First-principles data

r²SCAN+rVV10 run on trigonal La2PBr2 [P-3m1] finished: daylight through a 10 nm film = 80 %, width of hyperbolic range = 1.03 eV, mean interband ε2 from 800 to 2500 nm = 0.46
r2SCAN run on orthorhombic Sr5CaAg2 [Immm] finished: daylight through a 10 nm film = 56 %, width of hyperbolic range = 0.00 eV, mean interband ε2 from 800 to 2500 nm = 30